First-principles data

With r2SCAN meta-GGA, we obtain for Mg2Ag6Ga [P42/mnm] an average Bader volume of Mg of 6.0 Å3, an average Bader volume of Ag of 21.0 Å3 and an average Bader volume of Ga of 16.9 Å3.
Calculations on TlMoBr6 [P-1] with r2SCAN+U+rVV10 yield an average Bader volume of Tl of 21.2 Å3, an average Bader volume of Mo of 15.0 Å3 and an average Bader volume of Br of 32.9 Å3.
With r2SCAN meta-GGA, we obtain for SrAuSi [P2$_1$3] an average Bader volume of Sr of 20.1 Å3, an average Bader volume of Au of 32.0 Å3 and an average Bader volume of Si of 21.0 Å3.
Calculations on Hf$_2$TiAg [P4/mmm] with r2SCAN meta-GGA yield an average Bader volume of Hf of 20.8 Å3, an average Bader volume of Ti of 14.1 Å3 and an average Bader volume of Ag of 22.4 Å3.
Calculations on CaGd$_2$O$_4$ [Pnma] with r2SCAN meta-GGA yield an average Bader volume of Ca of 12.3 Å3, an average Bader volume of Gd of 14.4 Å3 and an average Bader volume of O of 14.5 Å3.
Calculations on Na$_2$DyBiSe$_4$ [P2/m] with r2SCAN+rVV10 yield an average Bader volume of Na of 9.6 Å3, an average Bader volume of Dy of 16.5 Å3, an average Bader volume of Bi of 22.9 Å3 and an average Bader volume of Se of 36.8 Å3.
Calculations on SrPdAu [Imma] with r2SCAN meta-GGA yield an average Bader volume of Sr of 18.2 Å3, an average Bader volume of Pd of 21.8 Å3 and an average Bader volume of Au of 24.1 Å3.
Calculations on V12Ge3As [Pmmm] with r2SCAN meta-GGA yield an average Bader volume of V of 11.6 Å3, an average Bader volume of Ge of 18.1 Å3 and an average Bader volume of As of 18.6 Å3.
Calculations on Hf$_3$FeRu$_4$ [P4/mmm] with r2SCAN meta-GGA yield an average Bader volume of Hf of 12.6 Å3, an average Bader volume of Fe of 11.4 Å3 and an average Bader volume of Ru of 19.7 Å3.
With r2SCAN meta-GGA, we obtain for AcAsO$_4$ [P2$_1$/c] an average Bader volume of Ac of 20.9 Å3, an average Bader volume of As of 7.7 Å3 and an average Bader volume of O of 15.2 Å3.
Calculations on Ag$_7$VF$_{12}$ [R$\bar{3}$] with r2SCAN meta-GGA yield an average Bader volume of Ag of 18.8 Å3, an average Bader volume of V of 6.1 Å3 and an average Bader volume of F of 13.6 Å3.
With r2SCAN meta-GGA, we obtain for Ti$_5$Ta$_5$Mo$_2$ [C2/m] an average Bader volume of Ti of 11.8 Å3, an average Bader volume of Ta of 20.1 Å3 and an average Bader volume of Mo of 23.2 Å3.
Calculations on Cu$_2$UO$_2$(PO$_4$)$_2$ [C2/m] with r2SCAN+U yield an average Bader volume of Cu of 10.0 Å3, an average Bader volume of U of 14.9 Å3, an average Bader volume of P of 2.8 Å3 and an average Bader volume of O of 15.3 Å3.
Calculations on VFeRh$_2$ [I4/mmm] with r2SCAN meta-GGA yield an average Bader volume of V of 9.4 Å3, an average Bader volume of Fe of 10.8 Å3 and an average Bader volume of Rh of 16.4 Å3.
With r2SCAN+U, we obtain for PbNiSi$_2$O$_6$ [C2/c] an average Bader volume of Pb of 19.4 Å3, an average Bader volume of Ni of 9.0 Å3, an average Bader volume of Si of 2.8 Å3 and an average Bader volume of O of 13.9 Å3.
Calculations on Ba$_2$In$_7$Si [P$\bar{4}$m2] with r2SCAN meta-GGA yield an average Bader volume of Ba of 29.9 Å3, an average Bader volume of In of 29.4 Å3 and an average Bader volume of Si of 28.4 Å3.